Computed values

## Be3SeTe4Zn2 [R3m], -1.5% uniaxial strain along [11-20]
HSE06 results
calculated direct band gap: 2.122 eV

## BiO3Tl3 [R3]
r2SCAN results
atomic volume: 24 Å³ per atom